Computed values

AgMg2InTe4 (space group I-42m); HSE06+SOC; σaa/τ at zero doping and T = 900 K 6.2e-05 ×10¹⁸ per Ω m s; intrinsic electrical conductivity in the c direction divided by the relaxation time at 900 K 5.1e-05 ×10¹⁸ per Ω m s
Cu2HfTe3 (space group C2/m); HSE06+SOC; intrinsic σ/τ at 300 K 0.00073 ×10¹⁸ per Ω m s; intrinsic σ/τ at 600 K 0.096 ×10¹⁸ per Ω m s; intrinsic σ/τ at 900 K 0.60 ×10¹⁸ per Ω m s
ordered Mg0.25Cd0.75O (space group Cmmm, #65); HSE06+SOC; intrinsic σ/τ at 900 K 0.0032 ×10¹⁸ per Ω m s
MgTa2S4 (space group Imm2, #44); HSE06+SOC; intrinsic σ/τ at 300 K 0.00017 ×10¹⁸ per Ω m s; intrinsic σ/τ at 600 K 0.054 ×10¹⁸ per Ω m s; intrinsic σ/τ at 900 K 0.50 ×10¹⁸ per Ω m s